Simulation summary

formula  space group  system  functional  remark  result  measured
Be2SnSiAs4  P2221, no. 17  H in an interstitial position (H_{i})  the study of a defect in HSE06 (with r2SCAN+rVV10's lattice and size correction)  -  donor ionisation energy EC − ED calculated with HSE06 0.76 eV; HSE06 defect acceptor level above the VBM 0.61 eV; ionisation energy of the defect's deepest level with respect to the nearer band edge (HSE06) 0.61 eV; HSE06 defect formation energy of interstitial hydrogen in the +1 charge state (Fermi level at the VBM, H2 gas reservoir) 1.46 eV  -
ilmenite NiTiO3  R-3, no. 148  under 12 GPa pressure  DFT-r2SCAN  -  volumetric change -5.148 %  -
NaSe2  I-42d  Mg substituting for Na (site 1 of 2), 1 in 16  DFT-HSE06  doubtful: the k-mesh, or the interpolation on it, may be too coarse  computed maximum gap around the Fermi energy 1.285 eV  -
C15b MgYNi4  -  +1% uniaxial strain parallel to [110]  DFT-PBEsol  -  DOS within ~0.2 eV of EF 0.860 states/eV per atom; energy relative to the unstrained structure 0.656 meV/atom; stress along the uniaxial loading direction (positive for tension) 1.644 GPa  -
KTl2SbCl6  R3, no. 146  -  r2SCAN+rVV10  -  average net Bader charge per K atom 0.85 e; average net Bader charge per Tl atom 0.77 e; average net Bader charge per Sb atom 1.72 e; average net Bader charge per Cl atom -0.68 e  -
Ca2SnS4  Cmmm, no. 65  temperature: 300 K  r2SCAN+rVV10  -  phonon frequency at 50% of cumulative κ_lat (grain size 100 nm) 92 cm⁻¹; phonon frequency at 90% of cumulative κ_lat (grain size 100 nm) 210 cm⁻¹  -
Mg2Ag6In  P42/mnm, no. 136  -  DFT-r2SCAN  -  electric field gradient Vzz at Mg 0.25 ×10²¹ V/m²; asymmetry parameter η of the Mg EFG tensor 0.01; Mg NQCC (absolute value) 1.22 MHz; highest nuclear quadrupole resonance frequency of magnesium 0.366 MHz; electric field gradient Vzz at In 2.05 ×10²¹ V/m²; asymmetry parameter η of the In EFG tensor 0.71  -
AgZn8  I4/mmm  -  DFT-r2SCAN  -  number of electrons in occupied 4d states per Ag atom 9.9; occupied Ag 4d band centre relative to EF -5.74 eV; number of electrons in occupied 3d states per Zn atom 10; occupied Zn 3d band centre relative to EF -8.00 eV  -
CaMg6  Pnma, no. 62  -  DFT-r2SCAN  -  electric field gradient Vzz at Ca 0.23 ×10²¹ V/m²; asymmetry parameter η of the Ca EFG tensor 0.58; Ca NQCC (absolute value) 0.227 MHz; highest nuclear quadrupole resonance frequency of calcium 0.047 MHz  -
Bi2GaAlO6  P21/c  -  DFT-r2SCAN  -  electron effective mass at 3° from c* 0.38 mₑ; me* along b 0.62 mₑ; electron effective mass at 3° from the a axis 1.2 mₑ  -
IrV3O9  C2/c, no. 15  -  r2SCAN+U with the gap of HSE06, with independent particles  -  film k at 365 nm 1.03; optical constant n of the film at a wavelength of 365 nm 2.07  -
CsNpBS4  P21/m, no. 11  -  DFT-r2SCAN  -  ΔE_hull 26 meV/atom; atomization energy per atom 4.67 eV atom⁻¹; crystal density 4.92 g/cm3; DFT+SOC formation energy -1.375 eV atom⁻¹  -
HgAlCl4  P-1, no. 2  -  r2SCAN+rVV10  -  average net Bader charge per Hg atom 0.57 e; average net Bader charge per Al atom 2.46 e; average net Bader charge per Cl atom -0.76 e  -
Cu2TiGa  F-43m, no. 216  -  DFT-r2SCAN  -  unscreened Drude plasma frequency ħω_p 4.38 eV; lowest plasmon frequency 14.74 eV; solar absorptance of an opaque sample 51 %; light transmittance τv of a 10 nm layer 36 %; average imaginary part of the interband relative permittivity (800–2500 nm) 20  -
BN  P63/mmc, no. 194  C on the N site (C_{N}), optimal growth conditions for forming the defect  r2SCAN+rVV10 with HSE06 band edges  further charges may be stable; The perfect crystal gains by a distortion that a defect or a carrier set off in another calculation, so it is probably unstable at 0 K, and these numbers are for the undistorted form  ΔHf (EF = E_VBM + Eg/2) 1.51 eV  -
KTe2  I4/mmm, no. 139  -  DFT-r2SCAN  -  width of the transparency window above the lowest plasmon 0.34 eV; hyperbolic window width ΔE 3.89 eV; CIE 1976 a,b chroma 0.0; CIELAB lightness 86; a* 0.00; colour coordinate b* 0.0  -
ZnInGaTe4  I-4  -  DFT-r2SCAN  -  Kurtz–Perry effective second-harmonic generation coefficient dKP 86.0 pm/V; largest second-harmonic generation d coefficient for all-parallel polarisations 118 pm/V; Miller's rule coefficient Δ 0.167 pm/V  -
Li3Mg5SnAs3  R3m, no. 160  -  DFT-r2SCAN  -  computed Eg^dir 0.59 eV; computed energy gap including spin-orbit interaction 0.06 eV  -
Rb2GdF6  P-62m, no. 189  -  DFT-r2SCAN  -  absorption cross section per unit volume of a small sphere in water from 400 to 700 nm 0.48 μm²/μm³; absorption cross section per unit volume of a small sphere in water from 700 to 1350 nm 6.8 μm²/μm³  -
α-Li5AlO4  -  -  DFT-r2SCAN  -  bulk modulus divided by modulus of rigidity 1.49; longitudinal sound velocity vL 8.57 km s⁻¹; transverse elastic wave velocity vt 5.10 km s⁻¹; mean acoustic wave velocity 5.64 km s⁻¹; characteristic Debye temperature Θ 804 K; minimum phonon thermal conductivity 2.4 W m⁻¹ K⁻¹  -
CsYBe2Br8  R-3, no. 148  -  r2SCAN+rVV10  -  shortest Be–Br distance 2.09 Å; shortest Y–Br distance 2.80 Å; shortest Cs–Br distance 3.80 Å  -
θ-Al2O3  C2/m  (001) surface, ending in O over Al, from the bulk band edges  DFT-HSE06  -  surface EA 2.62 eV  Al2O3 (phase not stated): surface electron affinity 1.35 eV
HgCd(SeCN)4  I-4, no. 82  -  DFT-r2SCAN  -  energy offset between the first and second valence bands 0.09 eV  -
Mg8Zn7PbSi16As32  I-4, no. 82  non-spin-polarized  r2SCANh  -  crystal density 4.23 g/cm3  -